Calculated properties

We ran r²SCAN on monoclinic La<sub>2</sub>H<sub>2</sub>Te<sub>2</sub>SeS (Pm, #6) and found that its volume of the conventional unit cell is 217.7 Å³, its number of atoms in the cell is 8 and its volume per atom is 27.21 Å³.
When monoclinic Sc<sub>10</sub>Sb<sub>3</sub>As<sub>5</sub>Se<sub>2</sub> (Pm, #6) is calculated with r²SCAN, the unit cell volume is 439.7 Å³, the number of atoms in the cell is 20 and the volume per atom is 21.98 Å³.
We ran GGA-PBEsol on rhombohedral RbScPo<sub>2</sub> (R-3m, #166) (remark: doubtful: it relaxed to a cell whose proportions differ from the given one's by over 8%) and found that its cell volume V (hexagonal axes, 12 atoms) is 425.2 Å³.
When orthorhombic La<sub>2</sub>Mo<sub>3</sub>O<sub>12</sub> (C222, #21) is calculated with GGA-PBE, the unit cell volume is 720.5 Å³ and the number of formula units Z is 2.
We ran N12 on orthorhombic SrCdIn (Imm2, #44) and found that its cell volume is 342.1 Å³, its number of formula units Z is 4 and its volume per atom is 28.51 Å³.
When SnSi5C2 (Cm) is calculated with GGA-PBE, the conventional cell volume (16 atoms) is 266.3 Å³ and the volume per atom is 16.65 Å³.
We ran GGA-PBEsol on hexagonal HfZrSn (P-62m, #189) and found that its volume of the conventional unit cell (9 atoms) is 197.7 Å³ and its volume per atom is 21.97 Å³.
When monoclinic InGaPAs (Cm, #8) is calculated with GGA-PBEsol, the unit-cell volume (16 atoms) is 381.8 Å³.
We ran PET-OMAD-S (machine-learned potential) on monoclinic AgP<sub>2</sub> (P2<sub>1</sub>/c, #14) and found that its conventional cell volume (Z = 4) is 219.7 Å³.
We ran GGA-PBEsol on orthorhombic Sc<sub>9</sub>NiPd<sub>2</sub> (Immm, #71) and found that its volume of the conventional unit cell (24 atoms) is 479.0 Å³.
When orthorhombic Ca<sub>2</sub>Au<sub>2</sub>O<sub>3</sub> (Cmme, #67) is calculated with r²SCAN, the conventional cell volume is 456.7 Å³ and the number of atoms in the cell is 28.
We ran r²SCAN on orthorhombic SnSiP<sub>3</sub> (Pnma, #62) and found that its unit-cell volume (Z = 4) is 425.4 Å³.
When orthorhombic Li<sub>2</sub>YAl (Cmcm, #63) is calculated with GGA-PBE, the unit cell volume is 329.1 Å³, the number of atoms in the cell is 16 and the volume per atom is 20.57 Å³.
We ran Stillinger-Weber (force field) on trigonal Zn<sub>2</sub>SSe (P3m1, #156) and found that its volume of the unit cell is 85.71 Å³ and its number of formula units Z is 1.
We ran BLYP on ferroelectric LiTaO3 (R3c) and found that its cell volume (hexagonal axes) is 333.0 Å³ and its number of formula units Z is 6.
We ran MACE-MPA-0 (machine-learned potential) on Hg8SeTe7 (Fmm2) and found that its conventional cell volume is 2323 Å³, its number of formula units Z is 4 and its volume per atom is 36.30 Å³.